First-principles data

compound; space group; functional; result
C26H24CuN6O6; P-1; r²SCAN+rVV10; "2p orbital population per N atom (occupied states) 3.5; mean energy of the filled nitrogen 2p states measured from the valence band edge -5.07 eV; 1s orbital population per H atom (occupied states) 0.6; mean energy of the filled hydrogen 1s states measured from the valence band edge -6.36 eV; 3d orbital population per Cu atom (occupied states) 9.3; mean energy of the filled copper 3d states measured from the valence band edge -2.12 eV"
tetragonal lanthanum manganese oxide (LaMnO4); I41/amd, no. 141; r²SCAN+U; "2p orbital population per O atom (occupied states) 4.7; mean energy of the filled oxygen 2p states measured from the valence band edge -2.96 eV"
C14H15N5O4; P-1; r²SCAN+rVV10; "2p orbital population per N atom (occupied states) 3.1; mean energy of the filled nitrogen 2p states measured from the valence band edge -6.25 eV"
CdPtSbO6; P-31c; DFT (r2SCAN); "4d orbital population per Cd atom (occupied states) 9.9; centroid of the occupied Cd 4d PDOS (E_F = 0) -6.45 eV; 5d orbital population per Pt atom (occupied states) 7.4; centroid of the occupied Pt 5d PDOS (E_F = 0) -4.21 eV; 5s orbital population per Sb atom (occupied states) 0.7; centroid of the occupied Sb 5s PDOS (E_F = 0) -8.11 eV"
triclinic V2OF5; P1, no. 1; r²SCAN+U; "3d orbital population per V atom (occupied states) 2.9; mean energy of the filled vanadium 3d states measured from the valence band edge -3.13 eV; 2p orbital population per O atom (occupied states) 4.6; mean energy of the filled oxygen 2p states measured from the valence band edge -3.79 eV; 2p orbital population per F atom (occupied states) 5.6; mean energy of the filled fluorine 2p states measured from the valence band edge -4.98 eV"
orthorhombic calcium nickel germanide (Ca3Ni4Ge4); Immm, no. 71; DFT (r2SCAN); "3d orbital population per Ni atom (occupied states) 9.0; centroid of the occupied Ni 3d PDOS (E_F = 0) -1.86 eV; 4s orbital population per Ge atom (occupied states) 1.6; centroid of the occupied Ge 4s PDOS (E_F = 0) -8.90 eV; 4p orbital population per Ge atom (occupied states) 3.5; centroid of the occupied Ge 4p PDOS (E_F = 0) -2.93 eV"
Hf3CS3; P21/m; DFT (r2SCAN); "5d orbital population per Hf atom (occupied states) 2.8; 2p orbital population per C atom (occupied states) 3.4; centroid of the occupied C 2p PDOS (E_F = 0) -4.01 eV; 3p orbital population per S atom (occupied states) 4.6; centroid of the occupied S 3p PDOS (E_F = 0) -4.22 eV"
rhombohedral intermetallic Sc4Ni2CuAg; R-3m, no. 166; DFT (r2SCAN); "3d orbital population per Sc atom (occupied states) 1.9; centroid of the occupied Sc 3d PDOS (E_F = 0) -1.95 eV; 3d orbital population per Ni atom (occupied states) 8.9; centroid of the occupied Ni 3d PDOS (E_F = 0) -1.95 eV; 3d orbital population per Cu atom (occupied states) 9.7; centroid of the occupied Cu 3d PDOS (E_F = 0) -3.51 eV"
monoclinic C13H13BrO3; Cc, no. 9; r²SCAN+rVV10; "4p orbital population per Br atom (occupied states) 5.0; mean energy of the filled bromine 4p states measured from the valence band edge -2.35 eV"
monoclinic PbMo3O14P2; P21/m, no. 11; r²SCAN+U; "6s orbital population per Pb atom (occupied states) 1.9; mean energy of the filled lead 6s states measured from the valence band edge -6.09 eV; 6p orbital population per Pb atom (occupied states) 0.7; mean energy of the filled lead 6p states measured from the valence band edge -4.82 eV; 4d orbital population per Mo atom (occupied states) 3.5; mean energy of the filled molybdenum 4d states measured from the valence band edge -5.02 eV"
orthorhombic intermetallic La3Mg3Ga8; Immm, no. 71; DFT (r2SCAN); "5d orbital population per La atom (occupied states) 2.4; centroid of the occupied La 5d PDOS (E_F = 0) -2.33 eV; 4f orbital population per La atom (occupied states) 0.2; centroid of the occupied La 4f PDOS (E_F = 0) -1.60 eV; 4s orbital population per Ga atom (occupied states) 1.1; centroid of the occupied Ga 4s PDOS (E_F = 0) -6.63 eV"
trigonal intermetallic ScPd2AgAl2; P-3m1, no. 164; DFT (r2SCAN); "3d orbital population per Sc atom (occupied states) 1.7; centroid of the occupied Sc 3d PDOS (E_F = 0) -2.21 eV; 4d orbital population per Pd atom (occupied states) 9.3; centroid of the occupied Pd 4d PDOS (E_F = 0) -3.72 eV; 4d orbital population per Ag atom (occupied states) 9.7; centroid of the occupied Ag 4d PDOS (E_F = 0) -5.64 eV"
orthorhombic VAsTe; Immm, no. 71; DFT (r2SCAN); "3d orbital population per V atom (occupied states) 3.9; centroid of the occupied V 3d PDOS (E_F = 0) -1.94 eV; 4s orbital population per As atom (occupied states) 1.8; centroid of the occupied As 4s PDOS (E_F = 0) -10.87 eV; 4p orbital population per As atom (occupied states) 3.5; centroid of the occupied As 4p PDOS (E_F = 0) -3.65 eV"
Ce2Ir7; R-3m; DFT (r2SCAN); "5d orbital population per Ce atom (occupied states) 2.4; centroid of the occupied Ce 5d PDOS (E_F = 0) -3.02 eV; 4f orbital population per Ce atom (occupied states) 1.1; centroid of the occupied Ce 4f PDOS (E_F = 0) -0.95 eV; 5d orbital population per Ir atom (occupied states) 7.8; centroid of the occupied Ir 5d PDOS (E_F = 0) -3.15 eV"
hexagonal hafnium zirconium bismuth phosphide (HfZrBiP); P-6m2, no. 187; DFT (r2SCAN); "6p orbital population per Bi atom (occupied states) 3.6; centroid of the occupied Bi 6p PDOS (E_F = 0) -2.79 eV; 3p orbital population per P atom (occupied states) 3.7; centroid of the occupied P 3p PDOS (E_F = 0) -4.28 eV"
monoclinic C10H5F5Fe; P21/m, no. 11; r²SCAN+rVV10; "3d orbital population per Fe atom (occupied states) 6.7; mean energy of the filled iron 3d states measured from the valence band edge -0.78 eV; 2p orbital population per C atom (occupied states) 2.6; mean energy of the filled carbon 2p states measured from the valence band edge -5.65 eV; 1s orbital population per H atom (occupied states) 0.7; mean energy of the filled hydrogen 1s states measured from the valence band edge -6.70 eV"
monoclinic La6C2NSe3; C2/m, no. 12; DFT (r2SCAN); "2p orbital population per N atom (occupied states) 4.0; centroid of the occupied N 2p PDOS (E_F = 0) -2.44 eV; 4p orbital population per Se atom (occupied states) 4.5; centroid of the occupied Se 4p PDOS (E_F = 0) -3.61 eV"
rhombohedral Nb2TiTe4Se2; R3m, no. 160; r²SCAN+rVV10; "5p orbital population per Te atom (occupied states) 4.1; centroid of the occupied Te 5p PDOS (E_F = 0) -2.69 eV; 4p orbital population per Se atom (occupied states) 4.5; centroid of the occupied Se 4p PDOS (E_F = 0) -2.96 eV"
Ru(CO)6(BF4)2; I4/m; r²SCAN+rVV10; "2p orbital population per O atom (occupied states) 4.2; mean energy of the filled oxygen 2p states measured from the valence band edge -4.41 eV; 2p orbital population per F atom (occupied states) 5.6; mean energy of the filled fluorine 2p states measured from the valence band edge -1.76 eV"
orthorhombic intermetallic YScGa4; Immm, no. 71; DFT (r2SCAN); "4d orbital population per Y atom (occupied states) 2.1; centroid of the occupied Y 4d PDOS (E_F = 0) -2.21 eV; 3d orbital population per Sc atom (occupied states) 1.7; centroid of the occupied Sc 3d PDOS (E_F = 0) -1.47 eV; 4s orbital population per Ga atom (occupied states) 0.9; centroid of the occupied Ga 4s PDOS (E_F = 0) -7.40 eV"
monoclinic C7H13Cl3HgN2; Cc, no. 9; r²SCAN+rVV10; "2p orbital population per N atom (occupied states) 3.1; mean energy of the filled nitrogen 2p states measured from the valence band edge -5.85 eV; 1s orbital population per H atom (occupied states) 0.7; mean energy of the filled hydrogen 1s states measured from the valence band edge -5.16 eV; 5d orbital population per Hg atom (occupied states) 9.9; mean energy of the filled mercury 5d states measured from the valence band edge -5.14 eV"
Na2InSbSe4; P2/m; r²SCAN+rVV10; "5s orbital population per In atom (occupied states) 1.0; mean energy of the filled indium 5s states measured from the valence band edge -6.17 eV; 5p orbital population per In atom (occupied states) 1.6; 5s orbital population per Sb atom (occupied states) 2.0; mean energy of the filled antimony 5s states measured from the valence band edge -7.98 eV; 5p orbital population per Sb atom (occupied states) 2.3"
orthorhombic Y3TeO7; Cmcm, no. 63; DFT (r2SCAN); "4d orbital population per Y atom (occupied states) 1.1; centroid of the occupied Y 4d PDOS (E_F = 0) -4.90 eV; 5s orbital population per Te atom (occupied states) 1.2; centroid of the occupied Te 5s PDOS (E_F = 0) -9.70 eV; 5p orbital population per Te atom (occupied states) 1.4; centroid of the occupied Te 5p PDOS (E_F = 0) -7.70 eV"
tetragonal strontium ruthenium rhodium germanide (SrRuRhGe2); I-4m2, no. 119; DFT (r2SCAN); "4d orbital population per Ru atom (occupied states) 7.6; centroid of the occupied Ru 4d PDOS (E_F = 0) -2.19 eV; 4d orbital population per Rh atom (occupied states) 8.5; centroid of the occupied Rh 4d PDOS (E_F = 0) -2.73 eV; 4s orbital population per Ge atom (occupied states) 1.5; centroid of the occupied Ge 4s PDOS (E_F = 0) -9.00 eV"